Calculated properties

According to r2SCAN+U, Cs7Na5Ce4F24 [P21] (remark: the magnetic order is undecided) has a total spin moment of 4.0 μB/formula unit.